Computed values

| Compound | experiment | Method | Remark | Result |
|---|---|---|---|---|
| MgSiAs₂(001) deposited on Ge(100), fit 2 | - | r2SCAN+rVV10 | - | W_sep 1.51 J/m²; minimum atom–atom separation across the interface 2.46 angstrom; interface dipole barrier 0.05 eV |
| PtGe(001) deposited on trigonal Si₃N₄(10-10) | - | r2SCAN+rVV10 | this method failed a lab check: work of separation | W_sep 2.21 J/m² |
| RbI(110) deposited on Ca₂Ga₂O₅(010) | - | r2SCAN+rVV10 | - | W_sep 0.580 J/m²; closest atomic contact across the interface 2.72 angstrom; potential step due to the interface dipole -1.54 eV |
| Mg(0001) deposited on LaMg₂(111) | - | r2SCAN+rVV10 | - | W_sep 1.53 J/m²; closest atomic contact across the interface 3.08 angstrom; Φ(Mg) − Φ(LaMg₂) 0.766 eV |
| NiSi(011) deposited on Cu₂HgSiS₄(010), fit 2 | - | r2SCAN+rVV10 | this method failed a lab check: work of separation | W_sep 1.05 J/m² |
| Pm-3m SrZrO3(100) on P42/mnm TiO2(100) | - | r2SCAN+rVV10 | - | W_sep 1.46 J/m²; closest atomic contact across the interface 1.84 angstrom; potential step due to the interface dipole -2.80 eV |
| PtF₄(100) deposited on PbClF(001) | - | r2SCAN+rVV10 | - | W_sep 0.72 J/m²; closest atomic contact across the interface 2.29 angstrom; potential step due to the interface dipole 2.57 eV |
| Pa-3 CuS2(100) on R-3m LiPb(10-11) | - | r2SCAN+rVV10 | - | W_sep 1.43 J/m²; closest atomic contact across the interface 2.37 angstrom; Φ(CuS₂) − Φ(LiPb) 2.34 eV |
| P41212 SiO2(001) on P2/c ScNbO4(010) | - | r2SCAN+rVV10 | - | W_sep 2.69 J/m²; closest atomic contact across the interface 1.66 angstrom; potential step due to the interface dipole 2.37 eV |
| ZnSe(110) deposited on SiSe₂(010) | - | r2SCAN+rVV10 | - | W_sep 0.15 J/m²; closest atomic contact across the interface 3.56 angstrom; potential step due to the interface dipole 0.08 eV |
| Ba₅Sb₄(100) deposited on Te₂SO₇(010), fit 2 | - | r2SCAN+rVV10 | - | W_sep 0.857 J/m²; closest atomic contact across the interface 2.65 angstrom; potential step due to the interface dipole -1.44 eV |
| PbSe(111) deposited on CsO(010) | - | r2SCAN+rVV10 | - | W_sep 0.477 J/m²; closest atomic contact across the interface 2.42 angstrom; potential step due to the interface dipole 1.19 eV |
| Cs₂HgO₂(001) deposited on AlGaN₂(010) [wurtzite (10-10)] | - | r2SCAN+rVV10 | - | W_sep 0.284 J/m²; closest atomic contact across the interface 3.43 angstrom; potential step due to the interface dipole -0.706 eV |
| P63/mmc AlTi4N3(0001) on P4/nmm ThOTe(001), fit 2 | - | r2SCAN+rVV10 | this method failed a lab check: work of separation | W_sep 1.86 J/m² |
| TiAl(101) coating on tetragonal zirconia-structured HfO₂(101) | - | r2SCAN+rVV10 | this method failed a lab check: a work of adhesion's change between two substrates | W_sep 1.62 J/m²; adhesion work (no more than twice the surface energy of the metal) 1.62 J/m²; equilibrium contact angle 102 deg |
| ZrCl₂(0001) deposited on BaSnO₃(100) | - | r2SCAN+rVV10 | - | W_sep 0.385 J/m²; closest atomic contact across the interface 3.03 angstrom; potential step due to the interface dipole -0.659 eV |
| Cu₃Sn(001) deposited on CaBr₂(100) | - | r2SCAN+rVV10 | this method failed a lab check: work of separation | W_sep 0.21 J/m² |
| Fm-3m Co(110) on P42/mnm RuO2(100) | - | r2SCAN+rVV10 | - | W_sep 2.95 J/m²; closest atomic contact across the interface 1.89 angstrom |
| InAs(110) deposited on HfPdSn(110) | - | r2SCAN+rVV10 | - | W_sep 2.18 J/m²; closest atomic contact across the interface 2.57 angstrom; potential step due to the interface dipole 0.00 eV |
| NaH(100) deposited on ZnO(10-10) | - | r2SCAN+rVV10 | - | W_sep 1.21 J/m²; closest atomic contact across the interface 1.69 angstrom; potential step due to the interface dipole -2.60 eV |
| YPt₂(111) deposited on hexagonal La(0001) | - | r2SCAN+rVV10 | - | W_sep 3.30 J/m²; closest atomic contact across the interface 2.75 angstrom; Φ(YPt₂) − Φ(La) 1.52 eV |
| SnTe(110) deposited on YPO₄(100) | - | r2SCAN+rVV10 | - | W_sep 0.686 J/m²; closest atomic contact across the interface 2.36 angstrom; potential step due to the interface dipole 0.118 eV |
| cubic ZnS(100) deposited on Cu₂CdSnS₄(001), fit 2 | - | r2SCAN+rVV10 | - | W_sep 1.18 J/m²; closest atomic contact across the interface 2.27 angstrom; potential step due to the interface dipole 0.669 eV |
| hexagonal BN(0001) deposited on GaSb(110) | - | r2SCAN+rVV10 | - | W_sep 0.226 J/m²; closest atomic contact across the interface 3.55 angstrom; potential step due to the interface dipole -0.209 eV |
| Ge(110) deposited on InGaP₂(100) [zincblende (110)] | - | r2SCAN+rVV10 | - | W_sep 2.21 J/m²; minimum atom–atom separation across the interface 2.35 angstrom; interface dipole barrier -0.08 eV |
| CuSe₂(010) deposited on Gd₃NbO₇(010) | - | r2SCAN+rVV10 | this method failed a lab check: work of separation | W_sep 0.57 J/m² |
| tetragonal ZrO₂(100) deposited on FeSi(110) | - | r2SCAN+rVV10 | - | W_sep 1.60 J/m²; closest atomic contact across the interface 1.70 angstrom; potential step due to the interface dipole -2.39 eV |
| P42/n Ag4SiO4(110) on P212121 Ag2SiO3(010) | - | r2SCAN+rVV10 | - | W_sep 1.22 J/m²; closest atomic contact across the interface 2.15 angstrom; potential step due to the interface dipole -1.21 eV |
| Zn(0001) on InTaO4(010) (wolframite structure) | - | r2SCAN+rVV10 | this method failed a lab check: a work of adhesion's change between two substrates | W_sep 0.75 J/m²; adhesion work (no more than twice the surface energy of the metal) 0.75 J/m²; equilibrium contact angle 73 deg |
| cubic CdSe(110) deposited on Au₂O₃(010) | - | r2SCAN+rVV10 | - | W_sep 1.55 J/m²; closest atomic contact across the interface 2.18 angstrom; potential step due to the interface dipole -0.82 eV |
| Li(100) deposited on PtSi(100), fit 3 | - | r2SCAN+rVV10 | - | W_sep 2.66 J/m²; closest atomic contact across the interface 2.43 angstrom; Φ(Li) − Φ(PtSi) -2.01 eV |
| Al(001) coating on corundum-structured Al₂O₃(11−20) | Al on Al2O3: work of adhesion = 0.95 J/m² (liquid metal, sessile drop) | r2SCAN+rVV10 | this method failed a lab check: a work of adhesion's change between two substrates | W_sep 1.40 J/m²; adhesion work (no more than twice the surface energy of the metal) 1.40 J/m²; equilibrium contact angle 80.1 deg |